{"formula": "C10H12As2Cl4O2S2", "sg": "P21/c", "xc": "r²SCAN+rVV10", "enthalpy of formation [eV/atom]": -0.30}
{"formula": "Mo3(PO4)4", "sg": "P21/c", "xc": "r²SCAN+U", "E_VBM − E_VBM(opposite spin) [eV]": 1.65, "energy separation between the spin-up and spin-down conduction band minima [eV]": 1.13}
{"formula": "tetragonal Cs2PbCrBr6", "sg": "No. 139", "xc": "HSE06 hybrid DFT", "calculated bandgap [eV]": 1.22}
{"formula": "orthorhombic La3InO6", "sg": "No. 36", "case": "chlorine in an interstitial position", "xc": "the study of a defect (r²SCAN, against HSE06's band edges)", "defect formation enthalpy at mid-gap EF under the growth conditions most favourable to the defect [eV]": 3.10, "Cl_i formation energy (EF at midgap, elemental Cl reference) [eV]": 1.23}
{"formula": "PdSb/6H-SiC(0001) interface", "xc": "r2SCAN meta-GGA", "interfacial energy [J m⁻²]": 1.52}
{"formula": "monoclinic Si3GeO8", "sg": "No. 5", "xc": "HSE06 hybrid DFT", "calculated bandgap [eV]": 6.74}
{"formula": "quartz-type GeO2", "case": "-0.75% strain applied along the [1-100] axis", "xc": "r2SCAN meta-GGA", "calculated bandgap [eV]": 4.10, "lab value": "unstrained GeO2 (hexagonal, quartz type, P3121): band gap 6.6 eV"}
{"formula": "orthorhombic Cu2CdSiS4", "sg": "No. 31", "xc": "HSE06 hybrid DFT", "calculated Eg (with SOC) [eV]": 2.34, "lab value": "band gap 2.45 eV (orthorhombic)"}
{"formula": "Sr2RuZnO6", "sg": "I4/m", "xc": "DFT (PBEsol)", "lowest zone-center optical phonon frequency (negative if imaginary) [cm-1]": 36.59}
{"formula": "orthorhombic Mg6PtAg5", "sg": "No. 65", "xc": "r2SCAN meta-GGA", "total DOS at the Fermi energy calculated with SOC [per eV per atom]": 0.30}
{"formula": "tetragonal SrZn2SnGe", "sg": "No. 107", "xc": "r2SCAN meta-GGA", "enthalpy of formation [eV/atom]": -0.38}
{"formula": "monoclinic CrTiVSe4", "sg": "No. 8", "xc": "r²SCAN and PBEsol+U", "largest longitudinal piezoelectric stress constant [C/m2]": 0.27, "maximum longitudinal piezoelectric strain coefficient [pC/N]": 2.1, "maximum shear piezoelectric coefficient d [pC/N]": 3.6, "magnitude of the piezoelectric charge constant under hydrostatic pressure [pC/N]": 3.0, "maximum longitudinal piezoelectric voltage coefficient [mV m/N]": 13.5, "square of the maximum thickness-mode electromechanical coupling factor [%]": 0.3}